HSE06 multiphonon and radiative capture in SRH statistics run on Ba-doped Ga24In12N36 layer with a thickness of 30 nm finished: base-10 logarithm of the SRH lifetime τ_SRH = -8.38 s
DFT-PBEsol run on rhombohedral magnesium germanium diphosphide (MgGeP2) in R-3m finished: formation enthalpy = -0.14 eV per atom
PET-OMAD-S (machine-learned potential) run on trigonal NaGe2 in P-3m1 finished: atomic volume = 23.4 Å3/atom
r²SCAN, of the electrons alone, at long wavelengths run on monoclinic WNbKO6 in P2 finished: optical index n = 2.240, birefringence δ = 0.209